{"formula": "1L-PtSSe/1L-ZrSSe", "xc": "r2SCAN+rVV10 with HSE06 band edges", "Ec(PtSSe) - Ec(ZrSSe) [eV]": 0.990}
{"formula": "BiOCl on GaS", "xc": "r2SCAN+rVV10 with HSE06 band edges", "Ec(BiOCl) - Ec(GaS) [eV]": -1.16}
{"formula": "1L-PtSeS/1L-PtSTe", "xc": "r2SCAN+rVV10 with HSE06 band edges", "Ec(PtSeS) - Ec(PtSTe) [eV]": -0.519}
{"formula": "1L-HfSe2/1L-HfS2", "xc": "r2SCAN+rVV10 with HSE06 band edges", "Ec(HfSe2) - Ec(HfS2) [eV]": 0.122}
{"formula": "1L-ZnPS3/1L-BiOI", "xc": "r2SCAN+rVV10 with HSE06 band edges", "Ec(ZnPS3) - Ec(BiOI) [eV]": 1.41}
{"formula": "1L-ScOBr/1L-MoO3", "xc": "r2SCAN+rVV10 with HSE06 band edges", "Ec(ScOBr) - Ec(MoO3) [eV]": 3.29}
{"formula": "1L-MoxW1−xTe2 (x = 0.75)/1L-PtTe2", "xc": "r2SCAN+rVV10 with HSE06 band edges", "Ec(Mo0.75W0.25Te2) - Ec(PtTe2) [eV]": 0.171}
{"formula": "1L-PbBi2Te4/1L-ZrSe2", "xc": "r2SCAN+rVV10 with HSE06 band edges", "Ec(PbBi2Te4) - Ec(ZrSe2) [eV]": -0.136}